First-principles data

1. Zr<sub>3</sub>Ni<sub>2</sub>RhAl<sub>3</sub> (space group P-62m): r2SCAN L* (CIELAB colour) 80, CIELAB red-green coordinate a* -2, color parameter b* 3, CIELAB chroma C* 3
2. BaHg<sub>4</sub> (space group I4/mmm): r2SCAN L* (CIELAB colour) 84, CIELAB red-green coordinate a* 0.00, color parameter b* 4, CIELAB chroma C* 4
3. Ba<sub>3</sub>Pd<sub>2</sub>Ag<sub>2</sub>Zn<sub>4</sub> (space group P-3m1): r2SCAN L* (CIELAB colour) 80, CIELAB red-green coordinate a* 1, color parameter b* 3, CIELAB chroma C* 3
4. Nb<sub>12</sub>Ga<sub>3</sub>Ge (space group Pmmm): r2SCAN L* (CIELAB colour) 81, CIELAB red-green coordinate a* 1, color parameter b* 4, CIELAB chroma C* 4
5. La<sub>2</sub>Ni<sub>3</sub>IrSb<sub>4</sub> (space group P-4m2): r2SCAN L* (CIELAB colour) 75, CIELAB red-green coordinate a* 0.00, color parameter b* 5, CIELAB chroma C* 5
6. Mg<sub>2</sub>Pd<sub>5</sub>Ag (space group I4/mmm): r2SCAN L* (CIELAB colour) 81, CIELAB red-green coordinate a* 0.00, color parameter b* 1, CIELAB chroma C* 1
7. CaPd<sub>2</sub>Bi (space group Pmmn): r2SCAN L* (CIELAB colour) 76, CIELAB red-green coordinate a* 0.00, color parameter b* 5, CIELAB chroma C* 5
8. Ca<sub>3</sub>Zn<sub>2</sub>Sb<sub>4</sub> (space group C2/m): r²SCAN+rVV10 L* (CIELAB colour) 70, CIELAB red-green coordinate a* 5, color parameter b* -5, CIELAB chroma C* 7
9. Ca<sub>2</sub>Au<sub>3</sub>Al<sub>2</sub> (space group Cmcm): r2SCAN L* (CIELAB colour) 77, CIELAB red-green coordinate a* 3, color parameter b* 4, CIELAB chroma C* 5
10. TiRh<sub>2</sub>Pd (space group P4/mmm): r2SCAN L* (CIELAB colour) 85, CIELAB red-green coordinate a* 0.00, color parameter b* -3, CIELAB chroma C* 3
11. Cu<sub>2</sub>MgMnS<sub>4</sub> (space group I-42m): r2SCAN L* (CIELAB colour) 40, CIELAB red-green coordinate a* -3, color parameter b* -22, CIELAB chroma C* 22
12. Ca<sub>3</sub>Rh<sub>2</sub>Bi<sub>4</sub> (space group C2/m): r²SCAN+rVV10 L* (CIELAB colour) 74, CIELAB red-green coordinate a* 0.00, color parameter b* 6, CIELAB chroma C* 6
13. PtZnAl<sub>2</sub> (space group Cmcm): r2SCAN L* (CIELAB colour) 78, CIELAB red-green coordinate a* 5, color parameter b* -1, CIELAB chroma C* 5
14. Mg<sub>3</sub>Pd<sub>12</sub>Sn (space group P4/mmm): r2SCAN L* (CIELAB colour) 82, CIELAB red-green coordinate a* 0.00, color parameter b* -2, CIELAB chroma C* 2
15. Ti<sub>4</sub>Pt<sub>5</sub>Al (space group P4/mmm): r2SCAN L* (CIELAB colour) 78, CIELAB red-green coordinate a* 1, color parameter b* 4, CIELAB chroma C* 4
16. TaVFe<sub>2</sub> (space group P4/mmm): r2SCAN L* (CIELAB colour) 77, CIELAB red-green coordinate a* 2, color parameter b* 0.00, CIELAB chroma C* 2